Formula	Space group	Method	Result
CoSc5S4	I4/m	DFT (r2SCAN)	largest atomic moment 0.68 μB; magnetisation 0.00 T; size of the spin polarisation at Fermi level 0.00 %
rhombohedral Zn<sub>2</sub>Au<sub>4</sub>AgMg	R-3m, rhombohedral	DFT (r2SCAN)	unscreened plasma energy of free electrons 8.14 eV; least unscreened plasma energy over polarisations 7.29 eV; plasmonic quality −ε1/ε2 at 633 nm 1.5; sunlight absorbed by an opaque piece 18 %; daylight through a 10 nm film 28 %; width of hyperbolic range 0.00 eV
tetragonal ordered Ba<sub>0.5</sub>Sr<sub>0.5</sub>AgO<sub>2</sub>	I4/mmm, tetragonal	DFT (r2SCAN)	colour CIELAB (L*) 58; colour CIELAB (a*) 18; colour CIELAB (b*) 26; colour CIELAB (C*) 32
trigonal Ta<sub>3</sub>Al<sub>13</sub>O<sub>21</sub>	P-3, trigonal	DFT (r2SCAN)	net moment 0.00 μB per atom